Si₀.₅Y₀.₅O₁.₂₇N₀.₃₂/4H-SiC heterojunction by dielectric-dependent PBE0 (remark: a learned potential made the glass) -> calculated E_g of the dielectric 5.74 eV
ErNbO₄/Si₃Ge heterojunction by dielectric-dependent PBE0 (remark: a learned potential made the glass; this method failed its lab check; 4f levels left out) -> calculated E_g of the dielectric 5.363 eV
amorphous Si0.8Er0.2O1.9 on GaN by dielectric-dependent PBE0 (remark: a learned potential made the glass; 4f levels left out) -> calculated E_g of the dielectric 8.376 eV
Ga₀.₅Si₀.₅O₁.₀₇N₀.₄₆/4H-SiC heterojunction by dielectric-dependent PBE0 (remark: a learned potential made the glass) -> calculated E_g of the dielectric 5.291 eV